DFT-r2SCAN run on Zr4RhPd (space group #123) finished: CIE 1976 lightness = 82, CIELAB a* (+ red, − green) = 1, yellowness (b*) = 3, C* = 3
DFT-r2SCAN run on WRh2Pt (space group Amm2) finished: CIE 1976 lightness = 83, CIELAB a* (+ red, − green) = 1, yellowness (b*) = -3, C* = 3
r2SCAN+rVV10 run on YAlC (space group #63) finished: CIE 1976 lightness = 70, CIELAB a* (+ red, − green) = 1, yellowness (b*) = 0.00, C* = 1
DFT-r2SCAN run on NiPdSb (space group #129) finished: CIE 1976 lightness = 75, CIELAB a* (+ red, − green) = 6, yellowness (b*) = 7, C* = 9
DFT-r2SCAN run on Y5Ru2Bi (space group #140) finished: CIE 1976 lightness = 77, CIELAB a* (+ red, − green) = 1, yellowness (b*) = 3, C* = 3
DFT-r2SCAN run on Hf2TiNiRh2Al3 (space group #38) finished: CIE 1976 lightness = 79, CIELAB a* (+ red, − green) = -1, yellowness (b*) = 2, C* = 2
DFT-r2SCAN run on Ru4InSb12 (space group #204) finished: CIE 1976 lightness = 76, CIELAB a* (+ red, − green) = 0.00, yellowness (b*) = -5, C* = 5
DFT-r2SCAN run on Pd2TiGe (space group I4/mmm) finished: CIE 1976 lightness = 80, CIELAB a* (+ red, − green) = -1, yellowness (b*) = 6, C* = 6
r2SCAN+rVV10 run on AuSnGeAs (space group R3m) finished: CIE 1976 lightness = 72, CIELAB a* (+ red, − green) = -4, yellowness (b*) = 4, C* = 6
DFT-r2SCAN run on ThCd2 (space group #191) finished: CIE 1976 lightness = 88, CIELAB a* (+ red, − green) = -5, yellowness (b*) = 8, C* = 10
DFT-r2SCAN run on ScHfN (space group #156) finished: CIE 1976 lightness = 70, CIELAB a* (+ red, − green) = 0.00, yellowness (b*) = 7, C* = 7
DFT-r2SCAN run on Y2MnSi (space group #38) finished: CIE 1976 lightness = 76, CIELAB a* (+ red, − green) = -4, yellowness (b*) = 3, C* = 5
DFT-r2SCAN run on NdMg2Cu9 (space group #194) finished: CIE 1976 lightness = 85, CIELAB a* (+ red, − green) = 7, yellowness (b*) = 6, C* = 9
DFT-r2SCAN run on Ag9In2Ga (space group #123) finished: CIE 1976 lightness = 94, CIELAB a* (+ red, − green) = -4, yellowness (b*) = 13, C* = 14
DFT-r2SCAN run on Zr3Rh2Si4 (space group #12) finished: CIE 1976 lightness = 77, CIELAB a* (+ red, − green) = 1, yellowness (b*) = 4, C* = 4
DFT-r2SCAN run on Ca4Ag2Sn (space group R-3m) finished: CIE 1976 lightness = 83, CIELAB a* (+ red, − green) = -6, yellowness (b*) = 10, C* = 12